Al(110) deposited on Pd7Se2(001) by r2SCAN+rVV10 -> work of separation 3.95 J/m², shortest distance across 2.35 Å, contact potential -0.775 eV
FeMnO12P4 (space group C2/c), temperature: 300 K by r2SCAN+U -> cubic forces at classical thermal displacements percent of harmonic 13, four phonon percent of heat carrying phonons scattering 36, tunnelling percent of conductivity 45
amorphous Sb12In11Te77 by r2SCAN+rVV10 (remark: a learned potential made the glass; this method failed its lab check; its conductivities tend to be low) -> Allen-Feldman thermal conductivity at 300 K 0.146 W/(m K), thermal diffusivity at 300 K 0.128 mm²/s
Ge2Sb2Y5 (space group Cmce) by r2SCAN+rVV10 -> absorption of a small sphere in water (400 to 700 nm) 15 μm²/μm³, absorption of a small sphere in water (700 to 1350 nm) 5.8 μm²/μm³
AuNi2Sc8 (space group C2/m) by DFT (r2SCAN) -> states at the Fermi level 0.77 per eV per atom
BaMgSi2SrZn (space group Pm), (2+2) SL by DFT-LDA (remark: doubtful: it includes the strain energy of another functional's geometry) -> energy of formation -0.39 eV/atom
Ca2MgMoN4 (space group Pmn21) by DFT (r2SCAN) -> electron density of states mass 3.7 m_e, effective density of conduction states at 300 K 1.8e+20 per cm³, distance to the next conduction band 0.19 eV, hole mass 2.5 m_e, hole density of states mass 3.3 m_e, effective density of valence states at 300 K 1.5e+20 per cm³
CuHfRh (space group Cmcm) by DFT (r2SCAN) -> width of hyperbolic range 0.00 eV, mean interband ε2 from 800 to 2500 nm 39